Calculated properties

Within r2SCAN+rVV10, P2S7 (No. 14) (at 300 kelvin) is found to have a phonon frequency below which 50% of the heat is carried of 37 cm^-1 and a phonon frequency below which 90% of the heat is carried of 199 cm^-1.
Within r2SCAN+rVV10, CuO2F (No. 20) (at 600 kelvin) is found to have a phonon frequency below which 50% of the heat is carried of 81 cm^-1 and a phonon frequency below which 90% of the heat is carried of 211 cm^-1.
Within r2SCAN+rVV10, wurtzite indium(III) arsenide (at 600 kelvin) is found to have a phonon frequency below which 50% of the heat is carried of 34 cm^-1 and a phonon frequency below which 90% of the heat is carried of 81 cm^-1.
Cr4GeS8 (No. 216) (at 300 kelvin) was studied in r2SCAN meta-GGA, where its phonon frequency below which 50% of the heat is carried equals 58 cm^-1 and its phonon frequency below which 90% of the heat is carried equals 115 cm^-1.
orthorhombic perovskite sodium magnesium hydride (at 300 kelvin) was studied in r2SCAN meta-GGA, where its phonon frequency below which 50% of the heat is carried equals 76 cm^-1 and its phonon frequency below which 90% of the heat is carried equals 254 cm^-1.
Sc2Ba3H2O5 (No. 139) (at 600 kelvin) was studied in r2SCAN meta-GGA, where its phonon frequency below which 50% of the heat is carried equals 48 cm^-1 and its phonon frequency below which 90% of the heat is carried equals 306 cm^-1.
BaP8 (No. 2) (at 600 kelvin) was studied in r2SCAN meta-GGA, where its phonon frequency below which 50% of the heat is carried equals 39 cm^-1 and its phonon frequency below which 90% of the heat is carried equals 139 cm^-1.
In4ZnP4S (No. 160) (at 600 kelvin) was studied in r2SCAN+rVV10, where its phonon frequency below which 50% of the heat is carried equals 42 cm^-1 and its phonon frequency below which 90% of the heat is carried equals 86 cm^-1.
Within r2SCAN meta-GGA, Sc2Pr2BaO7 (No. 136) (at 600 kelvin) is found to have a phonon frequency below which 50% of the heat is carried of 50 cm^-1 and a phonon frequency below which 90% of the heat is carried of 250 cm^-1.
W2AgYO8 (No. 13) (at 300 kelvin) was studied in r2SCAN meta-GGA, where its phonon frequency below which 50% of the heat is carried equals 85 cm^-1 and its phonon frequency below which 90% of the heat is carried equals 674 cm^-1.
defect chalcopyrite CdAl2S4 (I-4) (at 600 K) was studied in r2SCAN meta-GGA, where its phonon frequency below which 50% of the heat is carried equals 35 cm^-1 and its phonon frequency below which 90% of the heat is carried equals 112 cm^-1.
CoCs2SiO4 (No. 36) (at 300 kelvin) was studied in r2SCAN+U, where its phonon frequency below which 50% of the heat is carried equals 34 cm^-1 and its phonon frequency below which 90% of the heat is carried equals 206 cm^-1.
Within r2SCAN meta-GGA, GaScZnO4 (No. 74) (at 600 kelvin) is found to have a phonon frequency below which 50% of the heat is carried of 67 cm^-1 and a phonon frequency below which 90% of the heat is carried of 201 cm^-1.
Within r2SCAN meta-GGA, chalcopyrite magnesium silicon nitride (at 600 kelvin) is found to have a phonon frequency below which 50% of the heat is carried of 146 cm^-1 and a phonon frequency below which 90% of the heat is carried of 361 cm^-1.
Within r2SCAN+U, Ga4Cr2O9 (P-3c1) (at 300 K) is found to have a phonon frequency below which 50% of the heat is carried of 87 cm^-1 and a phonon frequency below which 90% of the heat is carried of 178 cm^-1.
IrGaCaO6 (No. 163) (at 300 kelvin) was studied in r2SCAN meta-GGA, where its phonon frequency below which 50% of the heat is carried equals 57 cm^-1 and its phonon frequency below which 90% of the heat is carried equals 130 cm^-1.
BiGa4As3 (No. 38) (at 300 kelvin) was studied in r2SCAN+rVV10, where its phonon frequency below which 50% of the heat is carried equals 49 cm^-1 and its phonon frequency below which 90% of the heat is carried equals 107 cm^-1.
Ti2MnMgO6 (No. 146) (at 300 kelvin) was studied in r2SCAN+U, where its phonon frequency below which 50% of the heat is carried equals 79 cm^-1 and its phonon frequency below which 90% of the heat is carried equals 201 cm^-1.
Within r2SCAN meta-GGA, Ba3InRhO6 (R-3c) (at 300 K) is found to have a phonon frequency below which 50% of the heat is carried of 59 cm^-1 and a phonon frequency below which 90% of the heat is carried of 173 cm^-1.
Sr6HfO8 (Fm-3m) (at 600 K) was studied in r2SCAN meta-GGA, where its phonon frequency below which 50% of the heat is carried equals 51 cm^-1 and its phonon frequency below which 90% of the heat is carried equals 154 cm^-1.
Within r2SCAN meta-GGA, zinc disulfate (No. 2) (at 300 kelvin) is found to have a phonon frequency below which 50% of the heat is carried of 50 cm^-1.
Within r2SCAN meta-GGA, orthorhombic samarium orthoaluminate (at 300 kelvin) is found to have a phonon frequency below which 50% of the heat is carried of 66 cm^-1 and a phonon frequency below which 90% of the heat is carried of 433 cm^-1.
yttrium trifluoride (No. 63) (at 600 kelvin) was studied in r2SCAN meta-GGA, where its phonon frequency below which 50% of the heat is carried equals 95 cm^-1 and its phonon frequency below which 90% of the heat is carried equals 232 cm^-1.
Within r2SCAN meta-GGA, In2Cu2Se3S (No. 5) (at 300 kelvin) is found to have a phonon frequency below which 50% of the heat is carried of 26 cm^-1 and a phonon frequency below which 90% of the heat is carried of 56 cm^-1.
Within r2SCAN meta-GGA, Bi2Ni2HfMg (No. 122) (at 300 kelvin) is found to have a phonon frequency below which 50% of the heat is carried of 49 cm^-1 and a phonon frequency below which 90% of the heat is carried of 94 cm^-1.
Within r2SCAN+rVV10, SnRb2SbH (No. 11) (at 300 kelvin) is found to have a phonon frequency below which 50% of the heat is carried of 29 cm^-1 and a phonon frequency below which 90% of the heat is carried of 64 cm^-1.
Within r2SCAN meta-GGA, Sr4NF5 (No. 71) (at 300 kelvin) is found to have a phonon frequency below which 50% of the heat is carried of 59 cm^-1 and a phonon frequency below which 90% of the heat is carried of 172 cm^-1.
Within r2SCAN+U, Mn2CrTaO6 (R3) (at 300 K) is found to have a phonon frequency below which 50% of the heat is carried of 51 cm^-1 and a phonon frequency below which 90% of the heat is carried of 163 cm^-1.
CaB4O6F2 (No. 2) (at 300 kelvin) was studied in r2SCAN meta-GGA, where its phonon frequency below which 90% of the heat is carried equals 597 cm^-1.
Within r2SCAN meta-GGA, IrCuCa3O6 (No. 15) (at 600 kelvin) is found to have a phonon frequency below which 50% of the heat is carried of 61 cm^-1 and a phonon frequency below which 90% of the heat is carried of 275 cm^-1.
Within r2SCAN+U, TiVO4 (Pmn21) (at 600 K) is found to have a phonon frequency below which 50% of the heat is carried of 96 cm^-1 and a phonon frequency below which 90% of the heat is carried of 302 cm^-1.
chromium trifluoride (No. 167) (at 600 kelvin) was studied in r2SCAN+U, where its phonon frequency below which 50% of the heat is carried equals 95 cm^-1 and its phonon frequency below which 90% of the heat is carried equals 350 cm^-1.